| Compound | Symmetry | Method | Remark | Result |
|---|---|---|---|---|
| B4 Re1 Th1 | Cmmm, orthorhombic | r2SCAN | - | unit cell volume (Z = 4) 267.6 Å³; volume per atom 11.15 Å³ |
| Ba2 Br5 P1 Sr2 | Immm, orthorhombic | r2SCAN | doubtful: two programs disagree under PBEsol | unit cell volume 727.0 Å³; number of formula units Z 2 |
| In1 Mn1 Sr2 Te5 | Cmc2$_{1}$, orthorhombic | r²SCAN+rVV10 | - | unit cell volume 1201 Å³; number of formula units Z 4; volume per atom 33.37 Å³ |
| delta′-dititanium nitride | - | PBEsol | - | unit cell volume 148.1 Å³; number of atoms in the cell 12 |
| Mg2 Pb3 S3 Se2 | R3m, rhombohedral | PBEsol | - | unit cell volume (hexagonal axes) 704.8 Å³; number of formula units Z 3 |
| Ag1 Cl5 Cs2 Cu1 | P4/mmm, tetragonal | r2SCAN | - | unit cell volume (9 atoms) 267.9 Å³; volume per atom 29.77 Å³ |
| Ni3 Sc3 Y2 | P4mm, tetragonal | r2SCAN | - | unit cell volume (Z = 1) 157.7 Å³ |
| Al1 Co2 Fe1 | Fm-3m, cubic | LDA | - | unit cell volume (Z = 4) 172.4 Å³ |
| Mg1 Ti1 Zn1 | P4/nmm, tetragonal | PET-MAD-S 1.6 (machine-learned potential) | - | unit cell volume (6 atoms) 106.0 Å³ |
| Al1 Pd1 Sr2 | R3m, rhombohedral | vdW-DF2 | - | unit cell volume (hexagonal axes) 426.2 Å³; number of formula units Z 3; volume per atom 35.52 Å³ |
| Fe1 Na1 O3 | R-3, rhombohedral | PBEsol | - | unit cell volume (hexagonal axes, Z = 6) 327.2 Å³ |
| Al1 N2 Sc1 | P3m1, trigonal | rev-vdW-DF2 | - | unit cell volume 49.77 Å³; number of formula units Z 1 |